Task: estimate the r2SCAN+D3(BJ) result for a Ga-for-Sn substitution (Ga_Sn) (site 3 of 4) in MgLa₂Sn₉ (space group No. 123) (1 in 18).
Answer: density of states within about 0.4 eV of the Fermi energy 0.465 states/eV per atom

Q: What does HISS give for NbAu (space group No. 123) (-1% biaxial strain in the (001) plane) (remark: doubtful)?
A: The elastic strain energy is 3.660 meV/atom.